Crystal & Space group & Functional & Result \\
\hline
hexagonal Ge2Ti & P6222 & LDA & cell volume 135.6 Å³; number of formula units Z 3; volume per atom 15.07 Å³ \\
monoclinic Al3Nb2V & C2/m & r²SCAN & unit cell volume (12 atoms) 190.0 Å³ \\
Co2Pt & Cm & r²SCAN & conventional cell volume (Z = 4) 150.4 Å³ \\
tetragonal O4PtTi & I41md & SG4 & cell volume V 255.7 Å³; number of atoms in the cell 24 \\
rhombohedral Cu9Zn5 & R-3m & r²SCAN & cell volume V (hexagonal axes, 42 atoms) 512.0 Å³ \\
monoclinic Bi2Ga2Sb2Te9 & C2/m & rev-vdW-DF2 & cell volume 950.6 Å³; number of atoms in the cell 30 \\
tetragonal AgAuGa2Se4 & I-4 & HISS+SOC & unit cell volume 389.9 Å³; number of atoms in the cell 16 \\
cubic CrIrNbTi & F-43m & r²SCAN & unit cell volume (16 atoms) 237.4 Å³ \\
tetragonal Al4Ba & I4/mmm & rev-vdW-DF2+U & cell volume 235.2 Å³; number of atoms in the cell 10; volume per atom 23.52 Å³ \\
monoclinic LiS3ScSr & P21/m & r²SCAN & volume of the conventional unit cell 254.3 Å³; number of atoms in the cell 12 \\
monoclinic Be2BiP3Si2 & C2 & PBEsol & unit cell volume (Z = 2) 296.9 Å³ \\
orthorhombic Fe2Mn & Fmmm & AM05 & unit cell volume 128.0 Å³; number of formula units Z 4 \\